Computed values

formula  symmetry  functional  result
zinc blende BeSe  F-43m  r2SCAN  Cv(50 K) 7.2 J/(mol K); Cv(100 K) 18.0 J/(mol K); Cv(200 K) 32.0 J/(mol K); Cv(298 K) 39.4 J/(mol K); Cv(600 K) 46.8 J/(mol K); Cv(1000 K) 48.8 J/(mol K)
ZrCo2  Fd-3m  PBEsol+DMFT  electronic specific heat coefficient 12.606 mJ/(mol K²)
tetragonal PtCuZn2  I4/mmm  r2SCAN  E above hull 0.0 meV/atom; energy of cohesion 3.53 eV per atom; total DOS at the Fermi energy 0.29 per eV per atom; band value of the electronic specific heat coefficient 2.76 mJ/(mol K²); density ρ 12.07 g/cm3; formation energy with SOC -0.385 eV per atom
rhombohedral As2Te2Se  R-3m  r²SCAN+rVV10  Cv(50 K) 64.0 J/(mol K); Cv(100 K) 101.0 J/(mol K); Cv(200 K) 118.0 J/(mol K); Cv(298 K) 121.5 J/(mol K); Cv(600 K) 124.0 J/(mol K); Cv(1000 K) 124.5 J/(mol K)
tetragonal SrAg2Ga2  I4/mmm  r2SCAN  E above hull 23 meV/atom; energy of cohesion 2.98 eV per atom; total DOS at the Fermi energy 0.43 per eV per atom; band value of the electronic specific heat coefficient 5.10 mJ/(mol K²); density ρ 6.72 g/cm3
rhombohedral Au3InSn3  R-3  r2SCAN  E above hull 104 meV/atom; energy of cohesion 3.27 eV per atom; total DOS at the Fermi energy 0.37 per eV per atom; band value of the electronic specific heat coefficient 6.16 mJ/(mol K²); density ρ 10.07 g/cm3; formation energy with SOC -0.064 eV per atom
tetragonal ordered BeSe0.5S0.5  I-42d  r2SCAN  phonon entropy Sph(50 K) 1.6 J/(mol K); phonon entropy Sph(100 K) 7.8 J/(mol K); phonon entropy Sph(200 K) 22.6 J/(mol K); phonon entropy Sph(298 K) 36.2 J/(mol K); phonon entropy Sph(600 K) 66.0 J/(mol K); phonon entropy Sph(1000 K) 90.4 J/(mol K)
orthorhombic LuIrO4  Pnnm  PET-OMat, harmonic, on a structure that the potential relaxed and DFT didn't  upper edge divided by lower edge of the lowest-frequency gap in the phonon spectrum computed with a machine-learning force field (1 without a gap) 1.1; ZPE (MLIP) 63.4 meV/atom; vibrational entropy at 298 K by a learned potential 127.2 J/(mol K)